Calculated properties

crystal  space group  method  result
tetragonal LaNi2P2  I4/mmm  r²SCAN  conventional cell volume (Z = 2) 160.2 Å³
tetragonal Au3Cd  I4/mmm  LDA  unit cell volume (Z = 2) 137.2 Å³
triclinic C50H60N4S2  P-1  PET-OMat-S+D3(BJ) (machine-learned potential)  unit cell volume (116 atoms) 1058 Å³
orthorhombic MnZn2H5  Imm2  r²SCAN  unit-cell volume 126.9 Å³; number of atoms in the cell 16; volume per atom 7.930 Å³
cubic perovskite BaPaO3  -  r²SCAN  unit-cell volume (Z = 1) 90.55 Å³
cubic NbTa2  Fd-3m  rMS-RPBEl  volume of the conventional unit cell 447.6 Å³; number of formula units Z 8
cubic Ni2AuGa  Fm-3m  GAM  unit cell volume 217.7 Å³; number of atoms in the cell 16
tetragonal LiCuHgSnS4  I-4  AM05  conventional cell volume 350.6 Å³; number of atoms in the cell 16; volume per atom 21.91 Å³
tetragonal ZrO2  P42/nmc  SCAN  unit cell volume (Z = 2) 67.55 Å³
monoclinic ordered Hf0.5Zr0.5N  C2/m  CHGNet 0.3.0 (machine-learned potential)  unit cell volume 191.1 Å³; number of atoms in the cell 16
TaNbC2  R-3m  optB88-vdW  conventional cell volume (hexagonal axes) 136.6 Å³; number of formula units Z 3; volume per atom 11.38 Å³
monoclinic Ge2BiSb3Te8  Pm  r²SCAN+rVV10  unit-cell volume (14 atoms) 442.6 Å³; volume per atom 31.61 Å³
orthorhombic HfTaN  Pmn21  GGA-PBEsol  conventional cell volume (6 atoms) 83.50 Å³
hexagonal TiGe2  P6222  r²SCAN-L  volume of the unit cell 143.4 Å³; number of formula units Z 3
chalcopyrite CuGaSe2  -  PET-OMat-S (machine-learned potential)  cell volume V 361.9 Å³; number of formula units Z 4
cubic Li3TaTe4  P-43m  r²SCAN+rVV10  unit cell volume 277.2 Å³; number of atoms in the cell 8